Simulation summary

tetragonal InGaN2 (P-4m2, tetragonal) by PBE+D3 -> conventional cell volume 54.99 Å³, number of formula units Z 1, volume per atom 13.75 Å³
rhombohedral BaPdPtZn (R3m, rhombohedral) by r2SCAN meta-GGA -> conventional cell volume (hexagonal axes, 12 atoms) 281.9 Å³
orthorhombic Bi2ZrF11 (Ibam, orthorhombic) by r2SCAN meta-GGA -> conventional cell volume (Z = 4) 878.1 Å³, volume per atom 15.68 Å³
monoclinic Cs3CuAg2P2 (C2/m, monoclinic) by r2SCAN meta-GGA -> conventional cell volume (Z = 2) 493.4 Å³
tetragonal Ag2MgSnTe4 (I-42m, tetragonal) by r2SCAN+rVV10 -> conventional cell volume (Z = 2) 529.0 Å³
orthorhombic YGe3 (Cmcm, orthorhombic) by r2SCAN+rVV10 -> conventional cell volume (16 atoms) 332.8 Å³
trigonal MnF2 (P-3m1, trigonal) by r2SCAN+U -> conventional cell volume 156.4 Å³, number of atoms in the cell 12, volume per atom 13.03 Å³
rhombohedral AuAlN2 (R3m, rhombohedral) by DFT (PBE) -> conventional cell volume (hexagonal axes) 151.9 Å³, number of formula units Z 3, volume per atom 12.66 Å³
orthorhombic Rb2AuBr3Cl (Amm2, orthorhombic) by DFT-LDA -> conventional cell volume 451.1 Å³, number of formula units Z 2
monoclinic AgAuSe3 (C2/c, monoclinic) by r2SCAN+rVV10 -> conventional cell volume 521.6 Å³, number of atoms in the cell 20
hexagonal Cr2ZnN (P63/mmc, hexagonal) by MS0 -> conventional cell volume (Z = 2) 82.69 Å³
rhombohedral Ni4Ga3Si (R3, rhombohedral) by r2SCAN meta-GGA -> conventional cell volume (hexagonal axes, 24 atoms) 286.1 Å³
cubic MnN (F-43m, cubic) by r2SCAN meta-GGA -> conventional cell volume 87.76 Å³, number of formula units Z 4
cubic Na3Ca12Bi4Se3Br9 (Pm-3n, cubic) by HSEsol -> conventional cell volume 1848 Å³, number of formula units Z 2
cubic LiMgAl7P8 (F-43m, cubic) by r2SCANh -> conventional cell volume 1362 Å³, number of formula units Z 4
rhombohedral SrI2 (R-3m, rhombohedral) by r2SCAN+rVV10 -> conventional cell volume (hexagonal axes, Z = 3) 408.8 Å³
monoclinic W2Ti2Te5Se3 (Pm, monoclinic) by r2SCAN+rVV10 -> conventional cell volume 297.9 Å³, number of formula units Z 1
orthorhombic Sr2ZrTiO6 (Pmm2, orthorhombic) by r2SCAN meta-GGA -> conventional cell volume (10 atoms) 133.0 Å³
rhombohedral Ag3Cu2NiBi2 (R3m, rhombohedral) by DFT-LDA -> conventional cell volume (hexagonal axes, Z = 3) 409.2 Å³
orthorhombic NiB4 (Pnnm, orthorhombic) by r2SCAN meta-GGA -> conventional cell volume (Z = 2) 74.00 Å³
TiTaZn4 (P4/mmm) by DFT (PBEsol) -> conventional cell volume 87.60 Å³, number of formula units Z 1
tetragonal NaCa3MgOs2Si2 (P4/nmm, tetragonal) by r2SCAN+rVV10 -> conventional cell volume (Z = 2) 449.1 Å³
hexagonal SiC (P63/mmc, hexagonal) by non-SCC DFTB (tight binding) -> conventional cell volume (4 atoms) 46.02 Å³
orthorhombic SrAgZnAl2 (Imm2, orthorhombic) by AM05 -> conventional cell volume 209.8 Å³, number of formula units Z 2